DFT results

Compound & Space group & System & Functional & Remark & Surface energy per unit area [J m-2] \\
\hline
orthorhombic Co2Ga5La & Immm & (010) surface plane, 10.2 Å thick layer & BEEF-vdW & doubtful: it includes the strain energy of another functional's geometry & 1.20 \\